r²SCAN+rVV10 gives Cs4Ta2S11 [Pca21] an energy above the hull (EAH) of 2 meV per atom, a cohesive energy (E_coh) of 4.30 eV per atom, a density of 4.10 g cm⁻³ and an energy of formation including the spin-orbit interaction of -1.141 eV per atom. DFT (r2SCAN) gives sodium iodate [Pnma] an energy above the hull (EAH) of 0.0 meV per atom, a cohesive energy (E_coh) of 3.13 eV per atom, a density of 4.45 g cm⁻³ and an energy of formation including the spin-orbit interaction of -0.944 eV per atom. In the lab, it shows a density of 4.4 g/cm³ (orthorhombic) and a formation enthalpy of -482 kJ/mol, or -0.999 eV/atom (298 K). r²SCAN+U gives Ba7Ca2Mn3V2O20 [R-3m] an energy above the hull (EAH) of 0.0 meV per atom and a density of 5.33 g cm⁻³. r²SCAN+rVV10 gives Ba4SiI4 [C2/m] an energy above the hull (EAH) of 18 meV per atom, a cohesive energy (E_coh) of 3.75 eV per atom, a density of 4.29 g cm⁻³ and an energy of formation including the spin-orbit interaction of -1.566 eV per atom. r²SCAN+rVV10 gives MgHg3Te4 [Pmn21] an energy above the hull (EAH) of 18 meV per atom, a cohesive energy (E_coh) of 2.12 eV per atom, a density of 6.86 g cm⁻³ and an energy of formation including the spin-orbit interaction of -0.370 eV per atom. DFT (r2SCAN) predicts that Cu2InGaSe4 [I-42m] has an energy above the hull (EAH) of 5 meV per atom, a cohesive energy (E_coh) of 3.45 eV per atom and a density of 5.63 g cm⁻³. r²SCAN+U predicts that ScTiV2O6 [R3] has an energy above the hull (EAH) of 31 meV per atom and a density of 4.52 g cm⁻³. r²SCAN+rVV10 gives Cs2Ce2MgSe6 [C2/m] an energy above the hull (EAH) of 68 meV per atom, a cohesive energy (E_coh) of 4.27 eV per atom and a density of 4.61 g cm⁻³. r²SCAN+rVV10 predicts that CsCeHg2Br8 [P-1] has an energy above the hull (EAH) of 64 meV per atom, a cohesive energy (E_coh) of 2.83 eV per atom, a density of 5.03 g cm⁻³ and an energy of formation including the spin-orbit interaction of -1.291 eV per atom. r²SCAN+rVV10 gives FrBi5S8 [C2/m] an energy above the hull (EAH) of 22 meV per atom, a density of 6.28 g cm⁻³ and an energy of formation including the spin-orbit interaction of -0.457 eV per atom. DFT (r2SCAN) predicts that Li2Ca3BiO6 [C2/m] has an energy above the hull (EAH) of 80 meV per atom, a cohesive energy (E_coh) of 4.75 eV per atom, a density of 4.77 g cm⁻³ and an energy of formation including the spin-orbit interaction of -2.316 eV per atom. DFT (r2SCAN) gives KFe2S3 [Cmcm] an energy above the hull (EAH) of 0.0 meV per atom, a cohesive energy (E_coh) of 4.08 eV per atom and a density of 2.97 g cm⁻³. Measurements on it find a density of 3.1 g/cm³ (rasvumite).